| Crystal | Symmetry | Case | Functional | Remark | Result | observed |
|---|---|---|---|---|---|---|
| Mg2Al2Se3S2 | P-3m1 | - | optB86b-vdW | - | theoretical lowest direct bandgap 1.40 eV | - |
| Y$_4$Sr$_2$Sb$_3$N$_2$ | I4/mmm, no. 139 | - | r2SCAN+rVV10 | - | D(E$_F$) 0.25 per eV per atom | - |
| V$_2$GdLaO$_8$ | I$\bar{4}$m2, no. 119 | - | r2SCAN | - | saturation magnetisation μ_0M_s 0.47 T | - |
| WCs$_2$I$_2$Cl$_4$ | I4/mmm, no. 139 | - | r2SCAN+U+rVV10 | - | mean energy of the filled chlorine 3p states measured from the valence band edge -2.85 eV | - |
| Sc$_3$Ce$_2$Si$_4$ | Pnma, no. 62 | - | r2SCAN | - | formation energy -0.8 eV/atom | - |
| GaCuSeS | Cc, no. 9 | - | r2SCAN+SOC | The undoped crystal's own electrons and holes change the coefficient by 10 μV/K or more up to 10¹⁸ per cm³ at 900 K, and the second set's often at heavier doping and lower temperature too. Those values hang on the gap, and on giving electrons and holes the same relaxation time. r2SCAN usually makes a gap too narrow. HSE06 gives these bands a gap of 1.72 eV | intrinsic σ/τ at 600 K 0.00061 ×10¹⁸ per Ω m s; intrinsic σ/τ at 900 K 0.023 ×10¹⁸ per Ω m s | - |
| Co$_2$CuLa$_3$O$_9$ | P$\bar{3}$c1, no. 165 | - | r2SCAN+U shifted to the HSE06 gap | - | refractive index n (λ → ∞) 3.43; optical permittivity ε$_{opt}$ 11.7; real part of the complex refractive index at 589 nm 2.72; Δn(λ → ∞) 0.202; birefringence (λ = 589 nm) 1.216; absorption threshold for vertical transitions at α = 1 μm⁻¹ 1.41 eV | - |
| Li8N2Se | I41md | - | r2SCAN | - | Froehlich coupling parameter of the electron polaron 1.61; electron polaron stabilization energy 74 meV; e⁻ polaron eff. mass 0.48 m₀; average longitudinal optical (LO) phonon energy 45 meV | - |
| V$_2$SnO$_6$ | P$\bar{3}$1m, no. 162 | - | r2SCAN | - | volume dependence of the magnetic moment, ∂ln m/∂ln V 0.54; incompressibility K 224 GPa | - |
| CuRuMgSc | F$\bar{4}$3m, no. 216 | - | r2SCAN | - | Sc 3d contribution to N(E$_F$) in states per eV per Sc atom 0.33; Ru 4d contribution to N(E$_F$) in states per eV per Ru atom 0.20; Cu 3d contribution to N(E$_F$) in states per eV per Cu atom 0.055 | - |
| Ta$_3$Bi$_4$O$_{14}$ | C2/c, no. 15 | - | r2SCAN | - | saturation magnetisation μ_0M_s 0.039 T; P(E$_F$) -77 % | - |
| HPTeO$_5$ | P$\bar{1}$, no. 2 | - | r2SCAN | - | average H Bader charge 0.63 e; average P Bader charge 3.87 e; average Te Bader charge 2.55 e; average O Bader charge -1.41 e | - |
| ordered Ba$_{0.8}$Sr$_{0.2}$O | I4/m, no. 87 | valence-band holes | HSE06+SOC | - | largest ratio of power factor to scattering time at 300 K 20 ×10¹⁰ W/(m K² s); largest ratio of power factor to scattering time at 600 K 51 ×10¹⁰ W/(m K² s); largest ratio of power factor to scattering time at 900 K 71 ×10¹⁰ W/(m K² s) | - |
| ZrSr$_3$Si$_2$O$_9$ | P2$_1$/c, no. 14 | - | r2SCAN | - | average volume of strontium atoms by Bader partitioning 16.9 Å³; average volume of zirconium atoms by Bader partitioning 10.4 Å³; average volume of silicon atoms by Bader partitioning 2.8 Å³; average volume of oxygen atoms by Bader partitioning 16.5 Å³ | - |
| Gd$_2$BiO$_2$(001) [I4/mmm]/Sr$_4$P$_2$O(001) [I4/mmm] | - | - | r2SCAN+rVV10 | - | shortest nearest-neighbour distance across the interface 2.70 angstrom; interface dipole barrier 1.78 eV | - |
| SrCsCl$_3$ | P4/mbm, no. 127 | - | PET-OMat-S+D3(BJ) (machine-learned potential) | - | V/N 35 Å3/atom | - |
| Pd$_5$B$_2$ contact on O-terminated diamond(001) | - | - | r2SCAN | - | energy per unit interface area -0.74 J/m² | - |
| RbNaAuH3 | P63/mmc | - | HSE06 | - | theoretical lowest direct bandgap 3.26 eV; theoretical band gap with SOC 2.80 eV; theoretical minimum direct band gap with spin-orbit coupling 3.16 eV | - |
| orthorhombic Sb$_2$Se$_3$ | - | Na substituting for Sb, 4c site (0.03, 0.25, 0.17) | r2SCAN+rVV10 with HSE06 band edges | further charges may be stable | (-2/0) level relative to the valence band maximum 0.35 eV; (-2/0) level's depth below the conduction band minimum 1.06 eV | - |
| zinc-blende MgSe | F$\bar{4}$3m, no. 216 | - | r2SCAN+rVV10 | - | theoretical lowest direct bandgap 3.31 eV | band gap 4.05 eV (zinc blende, 300 K) |
| tetragonal Ho4NiB14 | No. 128 | - | r2SCAN | - | L* 73; color coordinate a* -2; CIELAB b* (+ yellow, − blue) 11; CIE 1976 a,b chroma 11 | - |
| Co$_2$Ag$_2$TeO$_6$ | C2/m, no. 12 | - | r2SCAN | - | largest local magnetic moment (spin contribution) 2.669 μ_B; median of the energy distribution of optical transitions 6.370 eV | - |
| AgBF$_4$ | Pnma, no. 62 | - | r2SCAN | - | 1D u$_{rms}$(Ag) at 298 K 0.161 angstrom; 1D u$_{rms}$(B) at 298 K 0.133 angstrom; 1D u$_{rms}$(F) at 298 K 0.181 angstrom | - |
| Co2RhPt | P4/mmm | (100) surface, ending in CoPt over CoRh | r2SCAN | - | work function φ 4.9 eV | - |
| Nb0.5Sc0.5B2 | P6/mmm | random alloy | r2SCAN | - | formation energy -0.9 eV/atom | - |
| low-temperature WLa$_2$O$_6$ | - | - | r2SCAN | - | formation energy -3.3 eV/atom | WLa2O6 (phase not stated): formation enthalpy -2807 kJ/mol, or -3.233 eV/atom |
| Sn$_{0.57}$In$_{0.22}$Zn$_{0.11}$Ga$_{0.1}$O$_{1.73}$ glass | - | - | r2SCAN+rVV10 | a learned potential made the glass | electronic dielectric constant 4.34; total static dielectric constant 16.2 | - |
| tungsten diphosphide (010) [Cmc2$_1$]/Cu$_2$HgSiTe$_4$(001) [I$\bar{4}$2m] | - | - | r2SCAN+rVV10 | - | shortest nearest-neighbour distance across the interface 2.23 angstrom; interface dipole barrier 0.65 eV | - |
| ordered CoS$_{0.25}$Te$_{0.75}$ | P4mm, no. 99 | - | vdW-DF-cx | - | electronic density of states near the Fermi level (within about 0.2 eV) 1.098 states/eV per atom | - |
| Au$_5$Cs$_7$O$_2$ | Immm, no. 71 | - | r2SCAN shifted to the HSE06 gap | - | theoretical energy difference ΔE (absorption onset minus band gap) 0.69 eV; absorption threshold for vertical transitions at α = 10 μm⁻¹ 3.72 eV; α$_{direct}$ at λ = 589 nm 0.21 per μm; ideal solar cell efficiency η (thickness L = 0.5 μm, direct absorption) 10.9 % | - |
| Zn$_5$Ni$_5$La$_2$ | Pmmm, no. 47 | - | r2SCAN | - | absorption cross section per unit volume of a small sphere in water from 400 to 700 nm 18 μm²/μm³; absorption cross section per unit volume of a small sphere in water from 700 to 1350 nm 4.9 μm²/μm³ | - |
| Sr2Ir2Sn | C2/c | - | PET-OMAD-S (machine-learned potential) | - | V/N 24 Å3/atom | - |